compound	space group	method	result
cubic Pt7Sn	Fm-3m	DFT-r2SCAN	energy above hull 10 meV/atom; cohesive energy 5.56 eV/atom; states at Fermi level 1.17 per eV per atom; unenhanced Sommerfeld coefficient 22.08 mJ/(mol K²); density 19.5 g/cm³; formation energy with spin-orbit coupling -0.161 eV/atom
CoVS3	P21/m	PBEsol+DMFT	electronic heat capacity coefficient γ 7.695 mJ/(mol K²)